DFT results

## C7H4O2ClF (P-1)
r²SCAN+rVV10 results
elastic tensor component C11: 18.7 GPa
elastic tensor component C12: 6.0 GPa
elastic tensor component C13: 10.6 GPa
elastic tensor component C22: 50.0 GPa
elastic tensor component C23: 17.2 GPa
elastic tensor component C33: 29.4 GPa

## K2AgZnCl5 (Cmc2_1)
r²SCAN+rVV10 results
formation energy relative to the convex hull: 30 meV per atom
atomisation energy per atom: 3.12 eV atom⁻¹
density: 3.17 g/cm³

## CaAg4In (F-43m)
r²SCAN results
Im ε_inter at ħω = 3 eV: 6.5
Im ε_inter at ħω = 5 eV: 2.3

## ZnAlAsSe (R3m)
an optimally tuned hybrid (PBE-based, with a spin-orbit correction) results
theoretical difference between the minimum direct gap and the fundamental gap with the optimally tuned hybrid functional: 0.00 eV

## L12 MnPd3 (Pm-3m)
r²SCAN results
unscreened free-carrier plasma energy ħω_p: 4.22 eV
lowest plasmon energy: 8.34 eV
plasmonic quality factor −ε_1/ε_2 at 633 nm: 0.17
percentage of solar radiation absorbed by an opaque slab: 34 %
daylight transmittance of a 10 nm film: 19 %
mean imaginary dielectric constant ε₂ due to interband transitions at wavelengths of 800 to 2500 nm: 49

## mullite-type Bi2Fe4O9
r²SCAN results
E(trial's own order) − E(lowest order found, collinear or not): 8.0 meV per magnetic atom
energy gain of noncollinear order at fixed geometry: 10.2 meV per magnetic atom
spin-spin angle θ_ij of the nearest noncollinear pair: 154 °
energy gain of noncollinear order over the lowest collinear state: 8.0 meV per magnetic atom
energy lowering from the most stable planar or collinear to a non-coplanar spin structure: 0.0 meV per magnetic atom
stabilisation of the most favourable collinear or non-collinear magnetic structure with respect to FM: 292 meV per magnetic atom

## CuGa3Al2O8 (Imm2), S substitutional on O (S_O) (next to 2 Al and 2 Ga), 1/16 substitution
r²SCAN+rVV10 results
energy of substitution: 3.70 eV

## AlSi12C12NH (P-3m1)
r²SCAN+rVV10 results
E_exfol: 20.4 meV Å⁻²